Fm-3m Ca(100) on P4/nmm LaCuOS(102) by r²SCAN+rVV10 -> smallest cross-interface atomic separation 2.20 Å, dipole potential step across the interface 0.505 eV
silica (011̄1) (P3₂21)/aluminum arsenate (011̄2) (P3₁21) interface by r²SCAN+rVV10 -> smallest cross-interface atomic separation 1.59 Å